First-principles data

Formula & Space group & System & Theory & Remark & Result \\
\hline
La3ZnIn2 & P-3m1 & - & PBEsol & without LO-TO splitting & top zone-centre optical mode 136 cm^-1 \\
Sr$_3$Bi$_2$Te$_2$S$_4$ & #166 & - & r2SCAN+rVV10 & - & 1D u$_{rms}$(Sr) at 298 K 0.094 angstrom; 1D u$_{rms}$(Bi) at 298 K 0.119 angstrom; 1D u$_{rms}$(Te) at 298 K 0.109 angstrom; 1D u$_{rms}$(S) at 298 K 0.100 angstrom \\
La6Ir2SeS3 & C2/m & - & r2SCAN+rVV10 & - & selenium 4p occupation number per atom 4.5; DOS-weighted average of E − E$_F$ over occupied Se 4p states -4.14 eV; sulfur 3p occupation number per atom 4.6; DOS-weighted average of E − E$_F$ over occupied S 3p states -4.21 eV \\
Heusler LuCu2In & Fm-3m & - & r2SCAN & - & ρ 10.09 g cm⁻³; energy above the convex hull of competing phases 40 meV/atom; E$_{coh}$ per atom 3.96 eV/atom; total DOS at the Fermi energy 0.33 per eV per atom \\
4H-SiC & #186 & vacancy–hydrogen defect pair ($\mathrm{V_{Si}}$–$\mathrm{H_{i}}$) & HSE06 & v_Si–H_i can rearrange into a lower defect; shallow levels aren't counted & most positive stable charge state 0 e; lower limit of the stable charge-state range -3 e \\
ZrSn$_2$GeO$_8$ & #82 & - & PBEsol & doubtful: the cell is unstable against strain in DFT & elastic modulus C$_{11}$ 271.2 GPa; elastic modulus C$_{12}$ 251.9 GPa; elastic modulus C$_{13}$ 123.9 GPa; elastic modulus C$_{33}$ 282.8 GPa; elastic modulus C$_{44}$ 19.10 GPa \\
CaZn2BiSb & P3m1 & - & r2SCAN+rVV10 & - & magnitude of C$_Q$(Bi) 23.3 MHz; highest-frequency Bi NQR line 3.88 MHz; principal EFG component V$_{zz}$ at the Sb site -4.97 ×10²¹ V/m²; electric field gradient asymmetry η at the antimony nucleus 0.00; magnitude of C$_Q$(Sb) 65.2 MHz; highest-frequency Sb NQR line 19.6 MHz \\
Rb$_5$OBrCl$_2$ & #71 & - & r2SCAN+rVV10 & - & energy above hull (E$_{hull}$) 32 meV/atom; E$_{coh}$ per atom 3.05 eV/atom; ρ 3.18 g cm⁻³ \\
SrIrGa$_5$ & #123 & - & r2SCAN & - & unscreened Drude ħω_p 5.06 eV; smallest principal Drude plasma energy ħω_p 4.89 eV; lowest volume plasmon energy E$_p$ 13.62 eV; localized surface plasmon resonance quality factor −ε$_1$/ε$_2$ at 633 nm 0.54; solar-weighted absorptance of an optically thick sample 37 %; light transmittance τ$_v$ of a 10 nm layer 23 % \\
WMoS4 & Cmm2 & holes & HSE06 with spin–orbit coupling & - & S at carrier concentration 1e+18 cm⁻³ and T = 300 K 450 μV/K; S at carrier concentration 1e+19 cm⁻³ and T = 300 K 256 μV/K; S at carrier concentration 1e+20 cm⁻³ and T = 300 K 94 μV/K; S at carrier concentration 1e+21 cm⁻³ and T = 300 K 34 μV/K \\
Pt$_2$Si(100)/CaTe(100) & - & - & r2SCAN+rVV10 & - & shortest distance across the interface 2.78 angstrom; interface dipole 1.87 eV \\
Ga$_2$SeS & #156 & - & vdW-DF-cx & - & magnetic moment 0.00 μB/atom \\